Calculated properties

We ran DFT (r2SCAN) on Zr8C4O (P-4m2) and found that its heat capacity per unit mass at 300 K is 0.346 J g⁻¹ K⁻¹ and its electronic specific heat Cel is 4 J/(mol K).
When Cr2NiS4 (Fd-3m) is calculated with DFT (r2SCAN), the energy above the ground-state hull is 11 meV per atom, the cohesive energy of the solid is 4.24 eV atom⁻¹, the electronic density of states at the Fermi level N(EF) is 0.62 per eV per atom, the bare linear specific-heat coefficient γb is 10.15 mJ/(mol K²) and the density is 4.11 g/cm^3.
We ran DFT (r2SCAN) on AlMg2Pd4Y (R-3m) and found that its energy above the ground-state hull is 47 meV per atom, its cohesive energy of the solid is 4.23 eV atom⁻¹, its electronic density of states at the Fermi level N(EF) is 0.37 per eV per atom, its bare linear specific-heat coefficient γb is 6.88 mJ/(mol K²) and its density is 7.24 g/cm^3.
When Sc2Y (R-3m) is calculated with DFT (r2SCAN), the energy above the ground-state hull is 59 meV per atom, the cohesive energy of the solid is 4.00 eV atom⁻¹, the electronic density of states at the Fermi level N(EF) is 0.81 per eV per atom, the bare linear specific-heat coefficient γb is 5.76 mJ/(mol K²) and the density is 3.59 g/cm^3.
When MnIrSi (Pnma) is calculated with DFT (r2SCAN), the energy above the ground-state hull is 0.0 meV per atom, the cohesive energy of the solid is 5.72 eV atom⁻¹, the electronic density of states at the Fermi level N(EF) is 0.05 per eV per atom, the bare linear specific-heat coefficient γb is 0.36 mJ/(mol K²), the density is 10.72 g/cm^3 and the spin-orbit-corrected formation energy per atom is -0.702 eV atom⁻¹.
When Fe2MnTi3 (P4/mmm) is calculated with PBEsol+DMFT, the electronic heat capacity coefficient is 22.110 mJ/(mol K²).
We ran DFT (r2SCAN) on Ca2IrGa12 (P4/mmm) and found that its energy above the ground-state hull is 17 meV per atom, its cohesive energy of the solid is 3.40 eV atom⁻¹, its electronic density of states at the Fermi level N(EF) is 0.29 per eV per atom, its bare linear specific-heat coefficient γb is 10.1 mJ/(mol K²), its density is 6.39 g/cm^3 and its spin-orbit-corrected formation energy per atom is -0.375 eV atom⁻¹.
When CNTi2Zr2 (Cmmm) is calculated with PBEsol+DMFT, the electronic heat capacity coefficient is 9.924 mJ/(mol K²).
We ran DFT (r2SCAN) on MgSe4Zn3 (P-43m) and found that its 300 K volume is 23.81 Å^3/atom, its ρ(300 K) is 4.68 g/cm^3, its bulk modulus without zero-point or thermal effects is 61 GPa, its bulk modulus at 0 K is 60 GPa, its bulk modulus at 300 K is 59 GPa and its heat capacity Cp at 300 K is 188.8 J/(mol K).
We ran PBEsol+DMFT on Al4La2NiSi2 (I4/mmm) and found that its electronic heat capacity coefficient is 8.802 mJ/(mol K²).
When Au5Cu6Ge (Immm) is calculated with DFT (r2SCAN), the energy above the ground-state hull is 34 meV per atom, the cohesive energy of the solid is 3.71 eV atom⁻¹, the electronic density of states at the Fermi level N(EF) is 0.27 per eV per atom, the bare linear specific-heat coefficient γb is 7.7 mJ/(mol K²), the density is 13.85 g/cm^3 and the spin-orbit-corrected formation energy per atom is -0.021 eV atom⁻¹.
We ran PBEsol+DMFT on Ti2RuGe2 (P4/mbm) and found that its electronic heat capacity coefficient is 6.435 mJ/(mol K²).